crystal & space group & theory & result \\
\hline
LiV3O4 & Pmmm & r2SCAN+U & cell volume V (8 atoms) 75.12 Å³ \\
ScGaN$_2$ & P3m1 & PET-OMat-S (machine-learned potential) & volume of the unit cell 52.92 Å³; number of formula units Z 1; volume per atom 13.23 Å³ \\
YLu3Zr2P6 & Amm2 & PBEsol & volume of the unit cell (24 atoms) 469.0 Å³ \\
orthorhombic SiS$_2$ & Ibam & PET-OMat-S+D3(BJ) (machine-learned potential) & unit cell volume (12 atoms) 285.4 Å³ \\
Ba$_2$CuAu$_4$Sb$_3$ & P-4m2 & MACE-MPA-0 (machine-learned potential) & cell volume (Z = 1) 259.5 Å³ \\
Mg$_{32}$Nb$_{15}$SbO$_{72}$ & P3 & r2SCAN & cell volume V 1291 Å³; number of formula units Z 1; volume per atom 10.76 Å³ \\
LiLuIn$_2$F$_6$ & Fm-3m & r2SCAN & volume of the unit cell (Z = 4) 603.6 Å³; volume per atom 15.09 Å³ \\
La$_4$Zn$_3$Ga & R-3m & HSE06 & cell volume V (hexagonal axes, Z = 3) 647.5 Å³; volume per atom 26.98 Å³ \\
Cu$_2$(O$_2$)(SeO$_4$) & P2/c & r2SCAN+rVV10 & cell volume V 218.3 Å³; number of atoms in the cell 18 \\
LaVO$_2$N & Pna2$_1$ & r2SCAN & volume of the unit cell 242.0 Å³; number of formula units Z 4 \\
1T-SnSe2 & P-3m1 & LDA & conventional cell volume (3 atoms) 73.45 Å³ \\
kotoite (Mg$_3$(BO$_3$)$_2$) & - & revPBE & conventional cell volume 216.5 Å³; number of formula units Z 2 \\